[DFT (r2SCAN)] Mn₁₄CoRu (Cmmm, #65): formation energy = -0.05 eV/atom
[DFT (r2SCAN)] Sr₃Ga₂O₆ (Pa-3, #205), ISPIN = 1: formation energy = -2.67 eV/atom
[DFT (r2SCAN)] Sc2TiAuN (P4/mmm): formation energy = -1.23 eV/atom
[DFT (LDA)] BaMgAsBr (P4/nmm, #129) (remark: doubtful: it includes the strain energy of another functional's geometry): formation energy = -1.45 eV/atom
[DFT (r2SCAN)] YHf₃N₃ (R-3m, #166): formation energy = -1.70 eV/atom
[r2SCAN+U] LiVSiO₄ (Pnma, #62): formation energy = -2.77 eV/atom
[hybrid DFT (HSE06)] ScBiOS₂ (Ima2, #46) (remark: doubtful: it includes the strain energy of another functional's geometry): formation energy = -1.56 eV/atom
[DFT (r2SCAN)] ScZr2Zn5 (I4/mmm): formation energy = -0.32 eV/atom